DFT results

Al7BN8 (Cm, no. 8) was studied in HSE06, where its cell volume equals 312.3 Å³ and its number of formula units Z equals 2. Within r2SCAN, TaH (P3_121, no. 152) is found to have a cell volume (6 atoms) of 61.02 Å³ and a volume per atom of 10.17 Å³. InGaAs2O8 (Immm) was studied in HSE06, where its cell volume equals 246.1 Å³ and its number of atoms in the cell equals 24. Tl3V2Br9 (P6_3/mmc, no. 194) was studied in r2SCAN+U+rVV10, where its cell volume equals 826.6 Å³ and its number of atoms in the cell equals 28. RaTaSe3 (P6_3/mmc, no. 194) was studied in r2SCAN+rVV10, where its cell volume (Z = 2) equals 269.6 Å³ and its volume per atom equals 26.96 Å³. Within PET-MAD-S 1.6+D3(BJ) (machine-learned potential), Bi2OS2 (P4/nmm) is found to have a cell volume (Z = 2) of 216.4 Å³ and a volume per atom of 21.64 Å³. GaAlN2 (Pmn21) was studied in PBE, where its cell volume equals 179.1 Å³ and its number of formula units Z equals 4. Within optB86b-vdW, W2SSe3 (P3m1) is found to have a cell volume (6 atoms) of 119.3 Å³ and a volume per atom of 19.89 Å³. Within r2SCAN, MnRe3Ga4Si4 (I4mm, no. 107) is found to have a cell volume of 319.2 Å³, a number of formula units Z of 2 and a volume per atom of 13.30 Å³. Within r2SCAN, Ba2CuMoO6 (I4/mmm, no. 139) is found to have a cell volume of 265.8 Å³, a number of formula units Z of 2 and a volume per atom of 13.29 Å³. Within LDA, Au3AgIn5 (I-4m2, no. 119) is found to have a cell volume (18 atoms) of 399.4 Å³. Within HSE06, La3TiO6 (Cmc2_1, no. 36) is found to have a cell volume (40 atoms) of 641.2 Å³.